First-principles data

hexagonal TiNiSi (P6₃mc) | LDA | unit cell volume (Z = 2): 76.41 Å³